Simulation summary

Cd3SnTe4 (space group I-42m) by PET-OMat-S (machine-learned potential) => unit-cell volume 624.2 Å³, number of atoms in the cell 16, volume per atom 39.01 Å³
Cu2HgTiSe4 (space group I-42m) by DFT (PBEsol) => unit cell volume (16 atoms) 363.9 Å³